Computed values

When MnCoNi6 (P4/mmm) is calculated with PBEsol, the total spin moment per formula unit is 8.70 μB.
When Na₄NpO₅ (I4/m) is calculated with r2SCAN, the total spin moment per formula unit is 0.00 μB.
We ran r2SCAN on Ta₄NiH₅ (I4̄m2) and found that its total spin moment per formula unit is 0.00 μB.
We ran r2SCAN+U on LiCuV₂O₆ (P1̄) and found that its total spin moment per formula unit is 0.00 μB.
When Pd3Ga (Pm-3m) is calculated with PBE, the total spin moment per formula unit is 0.00 μB.
When W₂CoPt₈ (C2/m) is calculated with r2SCAN, the total spin moment per formula unit is 2.33 μB.
We ran PBE on K₂LiFeF₆ (P3̄m1) (remark: another spin order may be lower) and found that its total spin moment per formula unit is 5.0 μB.
When FeCo3Si4 (R3) is calculated with TPSS (remark: other calculations of this phase find no net moment), the total spin moment per formula unit is 1.03 μB.
We ran r2SCAN+rVV10 on PdTcO₅ (P1) and found that its total spin moment per formula unit is 0.00 μB.
We ran r2SCAN+U on FeTi₂O₆ (P4₂/mnm) and found that its total spin moment per formula unit is 0.00 μB.
We ran HSE06 on MoAu₅ (P2/m) and found that its total spin moment per formula unit is 0.00 μB.
When Th₃Ir₃O₁₁ (Pn3̄) is calculated with r2SCAN, the total spin moment per formula unit is 1.00 μB.
When GaSb (I4̄m2) is calculated with r2SCAN+rVV10, the total spin moment per formula unit is 0.00 μB.
We ran PBE on LiSCN (Pnma) and found that its total spin moment per formula unit is 0.00 μB.
When La4Fe (Fdd2) is calculated with r2SCAN, the total spin moment per formula unit is 0.24 μB.
We ran PBEsol on Fe₄Co₃Ni (P4/mmm) and found that its total spin moment per formula unit is 17.09 μB.
When FeAuNi2 (R-3m) is calculated with r2SCAN+rVV10 (remark: another spin order may be lower), the total spin moment per formula unit is 4.36 μB.
We ran PBE+U on AgInV2O6 (Cmcm) and found that its total spin moment per formula unit is 0.00 μB.
We ran r2SCAN on Fe₂Co₃Si (P3̄m1) and found that its total spin moment per formula unit is 10.76 μB.
When CaCu5-type LaCo₅ is calculated with LDA, the total spin moment per formula unit is 6.4 μB.
When LiNb₂S₄ (R3̄m) is calculated with r2SCAN+rVV10, the total spin moment per formula unit is 0.00 μB.
We ran r2SCAN on Cu₂S (P3̄1c) and found that its total spin moment per formula unit is 0.00 μB.
When Co₂PtNi₉ (P4/mmm) is calculated with TPSS (remark: another spin order may be lower), the total spin moment per formula unit is 9.4 μB.
We ran TM on Ni₂SiO₄ (Fd3̄m) and found that its total spin moment per formula unit is 0.00 μB.
We ran r2SCAN+rVV10 on LiBeBN2 (I-4m2) and found that its total spin moment per formula unit is 0.00 μB.
We ran PBEsol on HfMnRhRu (P-42m) (remark: another spin order may be lower) and found that its total spin moment per formula unit is 4.20 μB.
When Co4CuPt3 (Cm) is calculated with r2SCAN (remark: another spin order may be lower), the total spin moment per formula unit is 9.01 μB.
We ran r2SCAN+rVV10 on ScPaBr₆ (C2/m) and found that its total spin moment per formula unit is 0.00 μB.
When CaVSiO₅ (C2/c) is calculated with r2SCAN+U, the total spin moment per formula unit is 0.00 μB.
When Hf₃BN (Cmcm) is calculated with r2SCAN, the total spin moment per formula unit is 0.00 μB.
When TbFe₆Ga₆ (Immm) is calculated with r2SCAN (remark: 4f moments left out), the total spin moment per formula unit is 13.11 μB.
When α-LiMgP is calculated with r2SCAN, the total spin moment per formula unit is 0.00 μB.